First-principles data

Zr3VCo2 (Fmm2) by PBEsol => unit cell volume (Z = 4) 388.2 Å³, volume per atom 16.17 Å³
tungstenite (WS₂) (P6₃/mmc, no. 194) by rev-vdW-DF2 => unit cell volume (6 atoms) 108.2 Å³, volume per atom 18.03 Å³
CoMoN2 (P63/mmc) by AM05 => unit-cell volume 73.83 Å³, number of formula units Z 2, volume per atom 9.229 Å³
ZnGaAlS₄ (I4̄, no. 82) by PBEsol => unit cell volume (14 atoms) 285.7 Å³